First-principles data

LaCu (Cmcm, No. 63) / DFT (PBEsol) / cell volume V (8 atoms): 188.5 Å³ / volume per atom: 23.57 Å³
Zr₂InBiTe₂ (P4̄m2, No. 115) / MACE-MPA-0 (machine-learned potential) / unit cell volume: 152.1 Å³ / number of atoms in the cell: 6 / volume per atom: 25.35 Å³
C₄Cl₂F₆Te (C2/c, No. 15) / r2SCAN+D3(BJ) / cell volume V: 884.7 Å³ / number of atoms in the cell: 52
Co8SiGe3 (P-6m2) / DFT (PBE) / unit cell volume (12 atoms): 136.2 Å³
cubic CaNbO₃ / MACE-MPA-0 (machine-learned potential) / unit-cell volume (Z = 1): 65.85 Å³ / volume per atom: 13.17 Å³
Pt₂AgGe (C2/m, No. 12) / r2SCAN+D3(BJ) / unit cell volume (16 atoms): 251.2 Å³
Ca₂MgO₃ (P3̄m1, No. 164) / MACE-MPA-0 (machine-learned potential) / volume of the conventional unit cell (Z = 1): 75.44 Å³
TaW (P4/nmm, No. 129) / PET-OMAD-S (machine-learned potential) / volume of the conventional unit cell: 66.47 Å³ / number of formula units Z: 2
TiSnF₆ (Fm3̄m, No. 225) / r2SCAN meta-GGA / unit cell volume (32 atoms): 618.9 Å³ / volume per atom: 19.34 Å³
Cs₃H₂F (Cmcm, No. 63) / SevenNet-0 (machine-learned potential) / unit cell volume: 773.0 Å³ / number of formula units Z: 4 / volume per atom: 32.21 Å³
Cs₁₅Mn₂O₃ (P6̄, No. 174) / r2SCAN meta-GGA / unit cell volume: 2005 Å³ / number of atoms in the cell: 20
Er₃Mn₆Ge₂ (Im3̄m, No. 229) / DFT (PBE) / volume of the unit cell: 740.1 Å³ / number of atoms in the cell: 44 / volume per atom: 16.82 Å³